First-principles data

Calculations on NaAm3Ti2Sb2O14 [C2/m] with r²SCAN shifted to the HSE06 gap yield a RI at 589 nm (vibration direction 16° from a) of 2.18, a b-axis refractive index at 589 nm of 2.45 and a refractive index (589 nm, 51° from c) of 2.50.
With r²SCAN+U shifted to the HSE06 gap, we obtain for monoclinic NbNiCsO2F4 [#5] a refractive index (589 nm, 11° from c) of 1.68, a b-axis refractive index at 589 nm of 1.71 and a RI at 589 nm (vibration direction 33° from a) of 1.84.
Calculations on C12H16N2O5S [P-1] with r²SCAN+rVV10 shifted to the HSE06 gap yield a RI at 589 nm (vibration direction 41° from a) of 1.53, a RI at 589 nm (vibration direction 49° from a) of 1.76 and a refractive index (589 nm, 21° from c) of 1.84.
With r²SCAN+rVV10 shifted to the HSE06 gap, we obtain for triclinic C9H12Br2CuN4O3 [#2] a real part of the refractive index at 589 nm with the electric field 45° off the b axis of 1.65, a RI at 589 nm (vibration direction 29° from a) of 2.00 and a refractive index (589 nm, 42° from c) of 2.15.
Calculations on triclinic LuSe2Br2 [#2] with r²SCAN+rVV10 shifted to the HSE06 gap yield a real part of the refractive index at 589 nm with the electric field 33° off the b axis of 2.39, a RI at 589 nm (vibration direction 5° from a) of 2.60 and a refractive index (589 nm, 24° from c) of 3.27.
Calculations on monoclinic UK3Se4 [#13] with r²SCAN+rVV10 shifted to the HSE06 gap yield a RI at 589 nm (vibration direction 5° from a) of 2.35, a b-axis refractive index at 589 nm of 2.52 and a refractive index at 589 nm nearly normal to the ab plane of 2.64.
With r²SCAN+U+rVV10 shifted to the HSE06 gap, we obtain for triclinic MnCuNa2Br6 [#1] a real part of the refractive index at 589 nm with the electric field 38° off the b axis of 1.85, a RI at 589 nm (vibration direction 50° from a) of 1.97 and a RI at 589 nm (vibration direction 41° from a) of 2.12.
With r²SCAN+rVV10 shifted to the HSE06 gap, we obtain for monoclinic ordered SiTe0.5Se1.5 [#8] a RI at 589 nm (vibration direction 13° from a) of 2.33, a refractive index (589 nm, 45° from c) of 2.53 and a b-axis refractive index at 589 nm of 2.73.
With r²SCAN+rVV10 shifted to the HSE06 gap, we obtain for monoclinic Bi2PrK3Se6 [#12] a refractive index n for 589 nm light polarised normal to (001) of 2.78, a b-axis refractive index at 589 nm of 3.16 and a na(589 nm) of 3.16.
Calculations on U2TaS6 [P21/c] with r²SCAN shifted to the HSE06 gap yield a b-axis refractive index at 589 nm of 2.99, a refractive index at 589 nm nearly normal to the ab plane of 3.08 and a RI at 589 nm (vibration direction 5° from a) of 3.09.
With r²SCAN shifted to the HSE06 gap, we obtain for monoclinic Rb2GeW3O12 [#5] a b-axis refractive index at 589 nm of 2.04, a refractive index (589 nm, 51° from c) of 2.10 and a RI at 589 nm (vibration direction 18° from a) of 2.13.
Calculations on rhombohedral CeLi8S6 [#148] with r²SCAN shifted to the HSE06 gap yield an ordinary-ray index of refraction at a wavelength of 589 nm of 2.30 and a real part of the refractive index for E ∥ c at 589 nm of 2.35.
Calculations on monoclinic potassium tetratitanate [#12] with r²SCAN shifted to the HSE06 gap yield a b-axis refractive index at 589 nm of 2.03, a RI at 589 nm (vibration direction 34° from a) of 2.03 and a refractive index (589 nm, 17° from c) of 2.12.
With r²SCAN+rVV10 shifted to the HSE06 gap, we obtain for NaTl2InI4 [P2/m] a b-axis refractive index at 589 nm of 2.64, a refractive index (589 nm, 32° from c) of 2.65 and a RI at 589 nm (vibration direction 51° from a) of 2.67.
Calculations on Ba5PdSe4 [I4/mmm] with r²SCAN+rVV10 shifted to the HSE06 gap yield an ordinary-ray index of refraction at a wavelength of 589 nm of 2.68 and a real part of the refractive index for E ∥ c at 589 nm of 2.89.
Calculations on Na2Ag2MnCl6 [C2/m] with r²SCAN+U+rVV10 shifted to the HSE06 gap yield a RI at 589 nm (vibration direction 11° from a) of 1.83, a b-axis refractive index at 589 nm of 1.85 and a refractive index (589 nm, 31° from c) of 1.85.
With r²SCAN+rVV10 shifted to the HSE06 gap, we obtain for monoclinic C12H14Cl2N2Sn [#14] a RI at 589 nm (vibration direction 47° from a) of 1.70, a b-axis refractive index at 589 nm of 1.92 and a refractive index (589 nm, 40° from c) of 1.93.
With r²SCAN+rVV10 shifted to the HSE06 gap, we obtain for orthorhombic AuBaLiSe2 [#67] a na(589 nm) of 2.91, a b-axis refractive index at 589 nm of 2.99 and a real part of the refractive index for E ∥ c at 589 nm of 2.80.
Calculations on tetragonal VCu2NaSe4 [#111] with r²SCAN+rVV10 shifted to the HSE06 gap yield an ordinary-ray index of refraction at a wavelength of 589 nm of 3.08 and a real part of the refractive index for E ∥ c at 589 nm of 2.54.
Calculations on monoclinic KC6HO4Cl2·2H2O [#14] with r²SCAN+rVV10 shifted to the HSE06 gap yield a refractive index at 589 nm for light polarized almost perpendicular to the bc plane of 2.23, a b-axis refractive index at 589 nm of 2.24 and a refractive index (589 nm, 3° from c) of 2.68.
Calculations on C2H5O5P [P212121] with r²SCAN+rVV10 shifted to the HSE06 gap yield a na(589 nm) of 1.52, a b-axis refractive index at 589 nm of 1.66 and a real part of the refractive index for E ∥ c at 589 nm of 1.64.
With r²SCAN+rVV10 shifted to the HSE06 gap, we obtain for tetragonal AlGa4CuTe8 [#111] an ordinary-ray index of refraction at a wavelength of 589 nm of 3.26 and a real part of the refractive index for E ∥ c at 589 nm of 3.79.
With r²SCAN+rVV10 shifted to the HSE06 gap, we obtain for monoclinic Be4P6S18 [#12] a refractive index (589 nm, 33° from c) of 2.28, a RI at 589 nm (vibration direction 26° from a) of 2.46 and a b-axis refractive index at 589 nm of 2.50.
Calculations on rhombohedral Sb2SeS2 [#166] with r²SCAN+rVV10 shifted to the HSE06 gap yield an ordinary-ray index of refraction at a wavelength of 589 nm of 5.98 and a real part of the refractive index for E ∥ c at 589 nm of 4.51.
Calculations on monoclinic CrPSe4 [#12] with r²SCAN+rVV10 shifted to the HSE06 gap yield a real part of the refractive index for E ∥ c at 589 nm of 2.96, a b-axis refractive index at 589 nm of 3.88 and a na(589 nm) of 4.00.
Calculations on orthorhombic BiLaBaO4 [#74] with r²SCAN shifted to the HSE06 gap with spin–orbit coupling yield a na(589 nm) of 2.28, a b-axis refractive index at 589 nm of 2.22 and a real part of the refractive index for E ∥ c at 589 nm of 2.25.
With r²SCAN shifted to the HSE06 gap, we obtain for monoclinic TcAc2O6 [#14] a RI at 589 nm (vibration direction 45° from a) of 1.43, a b-axis refractive index at 589 nm of 1.74 and a refractive index (589 nm, 13° from c) of 2.00.
With r²SCAN+rVV10 shifted to the HSE06 gap, we obtain for orthorhombic DyCo(CN)6·4H2O [#63] a na(589 nm) of 1.67, a b-axis refractive index at 589 nm of 1.66 and a real part of the refractive index for E ∥ c at 589 nm of 1.65.
Calculations on orthorhombic PbBaP2O7 [#62] with r²SCAN shifted to the HSE06 gap yield a na(589 nm) of 1.74, a b-axis refractive index at 589 nm of 1.75 and a real part of the refractive index for E ∥ c at 589 nm of 1.75.
With r²SCAN shifted to the HSE06 gap, we obtain for KCuF6 [R-3m] an ordinary-ray index of refraction at a wavelength of 589 nm of 2.17 and a real part of the refractive index for E ∥ c at 589 nm of 2.27.
Calculations on trigonal PdGdSbO6 [#149] with r²SCAN shifted to the HSE06 gap yield an ordinary-ray index of refraction at a wavelength of 589 nm of 2.34 and a real part of the refractive index for E ∥ c at 589 nm of 2.17.
With r²SCAN+rVV10 shifted to the HSE06 gap, we obtain for rhombohedral Sr4RaCl10 [#166] an ordinary-ray index of refraction at a wavelength of 589 nm of 1.71 and a real part of the refractive index for E ∥ c at 589 nm of 1.72.